Formula	Space group	Functional	Remark	Result
Ca₃Ru	R-3m, No. 166	DFT-r2SCAN	-	volume of the conventional unit cell (hexagonal axes) 1718 Å³; number of atoms in the cell 48
RbPtO₆I	P312, No. 149	DFT-PBEsol	-	volume of the conventional unit cell 148.8 Å³; number of atoms in the cell 9
CrHfPt6	P4/mmm	DFT-PBEsol	-	volume of the conventional unit cell (8 atoms) 121.5 Å³
MgZn2O3	P3m1	MACE-MPA-0+D3(BJ) (machine-learned potential)	-	volume of the conventional unit cell 144.6 Å³; number of atoms in the cell 12; volume per atom 12.05 Å³
CaPd₃Sn₂	C2/m, No. 12	DFT-r2SCAN	-	volume of the conventional unit cell (Z = 6) 737.6 Å³
Li₄CuNBr₂	Immm, No. 71	SCAN+rVV10	-	volume of the conventional unit cell (Z = 2) 267.9 Å³
SrGaTaS5	C2/c	DFT-r2SCAN	-	volume of the conventional unit cell 749.7 Å³; number of formula units Z 4
AlTa₂O₆	P2₁/c, No. 14	r²SCANh	-	volume of the conventional unit cell 383.8 Å³; number of formula units Z 4
Y₄MgRh	F-43m, No. 216	DFT-r2SCAN	-	volume of the conventional unit cell 2623 Å³; number of formula units Z 16
β-K2SO4-type thallous selenate	-	HSE06+D3	D3 may have made this false	volume of the conventional unit cell 577.6 Å³; number of atoms in the cell 28
CoFCl	P21/m	r²SCAN+rVV10	-	volume of the conventional unit cell (Z = 2) 102.0 Å³; volume per atom 16.99 Å³
Ba₃Pt₇Au₂	R-3m, No. 166	DFT-r2SCAN	-	volume of the conventional unit cell (hexagonal axes, Z = 3) 749.2 Å³; volume per atom 20.81 Å³